Computed values

α-MoGe<sub>2</sub>(001)/cubic SrS(100) junction / r2SCAN+rVV10 / shortest interatomic distance across the interface: 2.53 Å / interface dipole: 1.53 eV
Cs<sub>3</sub>TaSe<sub>4</sub> (space group Pnma, #62), calculated at 300 K / r2SCAN+rVV10 / frequency at which the normalised accumulated lattice thermal conductivity for 100 nm crystallites reaches 50%: 22 1/cm / frequency at which the normalised accumulated lattice thermal conductivity for 100 nm crystallites reaches 90%: 66 1/cm
Hg<sub>2</sub>CdSe<sub>2</sub>S (space group Cmc2<sub>1</sub>, #36), conduction electrons / r2SCAN + spin-orbit coupling (remark: The undoped crystal's own electrons and holes change the coefficient by 10 μV/K or more up to 10¹⁸ per cm³ at 600 K and up to 10¹⁹ at 900 K, and the second set's often at heavier doping and lower temperature too. Those values hang on the gap, and on giving electrons and holes the same relaxation time. r2SCAN usually makes a gap too narrow. HSE06 gives these bands a gap of 0.54 eV) / 900 K Seebeck coefficient when doped to 1e+18 carriers per cubic centimeter: -98 uV/K / 900 K Seebeck coefficient when doped to 1e+19 carriers per cubic centimeter: -104 uV/K
BaLa2Sc2O7 (space group P42/mnm) / r2SCAN / elastic shear modulus: 72.0 GPa / Young's modulus: 185 GPa / ν: 0.28 / crystal density: 5.85 g/cm3 / B: 142 GPa / universal anisotropy index A^U: 0.06
KAg2InCl6 (space group R3) / r2SCAN+rVV10 / formation energy per atom: -1.30 eV/atom
Co2Ir (space group C2/m) / r2SCAN / ρλ product along the least favorable axis: 15.4 ×10⁻¹⁶ Ω m² / degree of transport spin polarisation: 28 %
SnGeSi2O8 (space group P2/m) / r2SCAN+rVV10 / calculated lowest direct band-gap energy E<sub>dir</sub>: 3.455 eV
Sr<sub>2</sub>NiZn<sub>3</sub> (space group Pmm2, #25) / r2SCAN / atomic volume: 23.8 Å³/atom
PuBr3-type dysprosium trichloride / r2SCAN+rVV10 / Dy-projected mean phonon frequency: 108 1/cm / Cl-projected mean phonon frequency: 193 1/cm
VCr2Ru (space group F-43m) / r2SCAN / imaginary part of the interband dielectric function at 0.5 eV: 62 / imaginary part of the interband dielectric function at 0.75 eV: 53 / imaginary part of the interband dielectric function at 1 eV: 29 / imaginary part of the interband dielectric function at 1.25 eV: 32 / imaginary part of the interband dielectric function at 1.5 eV: 40 / imaginary part of the interband dielectric function at 2 eV: 38
CaMgZnAs<sub>2</sub> (space group P3m1, #156), temperature: 300, mass of: Ca, mass: 24.3 / Boltzmann equation in r2SCAN+rVV10, with Ca's mass set to 24.3 / average lattice thermal conductivity at 300 K (BTE, r2SCAN) with the atomic mass of one element changed: 4.74 W/m·K / maximum directional κ<sub>L</sub> at 300 K from the r2SCAN phonon Boltzmann transport equation with one element's mass modified: 5.24 W/m·K / lowest directional κ<sub>L</sub> at 300 K (r2SCAN, phonon BTE, mass of one element altered): 3.74 W/m·K / lattice thermal conductivity anisotropy κ<sub>max</sub>/κ<sub>min</sub> at 300 K with one element's mass changed (BTE, r2SCAN): 1.40 / orientationally averaged lattice thermal conductivity κ<sub>l</sub> at 300 K with monoisotopic elements and mass substitution on one species (Peierls–Boltzmann equation, r2SCAN): 4.82 W/m·K / mean phonon Γ/ω at 300 K (r2SCAN BTE, atomic mass of one species altered): 1.43 %
Ti<sub>5</sub>Ge<sub>2</sub>As<sub>2</sub> (space group Cmce, #64) / r2SCAN / lightness (L*): 71 / a* (CIELAB colour): 4 / b* value: -1 / CIELAB chroma C*: 4
Ca<sub>2</sub>PtZn<sub>3</sub> (space group P6<sub>3</sub>/mmc, #194) / r2SCAN / smallest zinc–zinc separation d<sub>min</sub>: 2.65 Å / d<sub>NN</sub>(Pt–Zn): 2.71 Å / d<sub>NN</sub>(Ca–Zn): 3.15 Å
amorphous O<sub>0.7143</sub>Ta<sub>0.2857</sub>, P dopant on a Ta site, mean across sites / HSE06 (remark: this method missed its lab check; a learned potential made the glass; only 3 of 6 sites gave a value) / vertical CTL (+1 → 0) vs. VBM: 2.78 eV / unrelaxed charge transition level, energy below E<sub>CBM</sub>, +1 → 0 in the +1 geometry: 2.12 eV
Co<sub>5</sub>CrO<sub>12</sub> (space group P-1, #2) / r2SCAN+U+rVV10 / calculated bandgap energy: 0.97 eV
Ba3AlSn2 (space group Pnma) / r2SCAN / atomic volume: 39.5 Å³/atom